* LuSc5IrO12 (space group P1): MACE-MPA-0+D3(BJ) (machine-learned potential) unit cell volume (Z = 1) 220.7 Å³
* Ca2ZrTiN4 (space group P4mm, no. 99): PBEsol unit cell volume 115.3 Å³, number of atoms in the cell 8
* lead(II) selenide (PbSe) (space group Pm-3m, no. 221): SevenNet-l3i5 (machine-learned potential) unit cell volume 53.75 Å³, number of atoms in the cell 2
* In2BiP (space group I-42d): r2SCANh unit cell volume 498.6 Å³, number of atoms in the cell 16
* Ni5V2O8F4 (space group P-1, no. 2): r2SCAN+rVV10 unit cell volume (19 atoms) 206.2 Å³
* LaCu5 (space group F-43m): r2SCAN unit cell volume (24 atoms) 364.3 Å³
* Zr2Co2Zn (space group Immm, no. 71): r2SCAN unit cell volume 158.4 Å³, number of formula units Z 2, volume per atom 15.84 Å³
* Cd2Zn3S3Se2 (space group R3m, no. 160): PET-OMat-S (machine-learned potential) unit cell volume (hexagonal axes, 30 atoms) 716.3 Å³
* ZrRuAl2 (space group F-43m, no. 216): r2SCAN unit cell volume 253.9 Å³, number of formula units Z 4, volume per atom 15.87 Å³
* Co3Ni5 (space group Cmmm, no. 65): r2SCAN unit cell volume 169.9 Å³, number of formula units Z 2
* Mn2Fe2Co (space group R-3m, no. 166): MEAM (force field) unit cell volume (hexagonal axes, 15 atoms) 178.6 Å³
* molybdenum mononitride (MoN) (space group P63/mmc, no. 194): PBE unit cell volume (Z = 4) 80.57 Å³, volume per atom 10.07 Å³
* Nb2Ru3Al (space group P4/mmm): MACE-MPA-0 (machine-learned potential) unit cell volume (Z = 1) 91.31 Å³
* Ta2Zr2GeSi (space group P4mm, no. 99): HSE06 unit cell volume 106.7 Å³, number of atoms in the cell 6
* YScFe2CGe2 (space group Cm): r2SCAN unit cell volume (14 atoms) 211.9 Å³, volume per atom 15.13 Å³
* WRu3Co2 (space group P-6m2): rMS-RPBEl unit cell volume 78.60 Å³, number of atoms in the cell 6